We ran r²SCAN+SOC on Li2InSbS4 [P2/m] and found that its valence spin splitting is 0.00 meV, its valence spin splitting coefficient α is 0.00 eV Å, its conduction spin splitting is 0.00 meV and its conduction spin splitting coefficient α is 0.00 eV Å.

We ran r²SCAN+SOC on orthorhombic Cl5CuGeRb2 [Cmc2_1] and found that its valence spin splitting is 10 meV, its valence spin splitting coefficient α is 0.23 eV Å and its conduction spin splitting is 8 meV.

We ran r²SCAN+SOC on BaZrGe2O7 [C2] and found that its valence spin splitting is 0.00 meV and its conduction spin splitting is 0.00 meV.

We ran r²SCAN+SOC on tetragonal Ba2BrLuO3 [P4/nmm] and found that its valence spin splitting is 0.00 meV, its valence spin splitting coefficient α is 0.00 eV Å, its conduction spin splitting is 0.00 meV and its conduction spin splitting coefficient α is 0.00 eV Å.

We ran r²SCAN+SOC on triclinic Br2PdS4Se2 [P-1] and found that its valence spin splitting is 0.00 meV, its valence spin splitting coefficient α is 0.00 eV Å, its conduction spin splitting is 0.00 meV and its conduction spin splitting coefficient α is 0.00 eV Å.

We ran r²SCAN+SOC on monoclinic MoO5Te [Cc] and found that its valence spin splitting is 2 meV, its valence spin splitting coefficient α is 0.06 eV Å and its conduction spin splitting is 21 meV.

We ran r²SCAN+SOC on Hf2Pd2GaSb [I-42d] and found that its valence spin splitting is 46 meV and its conduction spin splitting is 0.00 meV.

When triclinic C15H16O2S2 [P-1] is calculated with r²SCAN+SOC, the valence spin splitting is 0.00 meV, the valence spin splitting coefficient α is 0.00 eV Å, the conduction spin splitting is 0.00 meV and the conduction spin splitting coefficient α is 0.00 eV Å.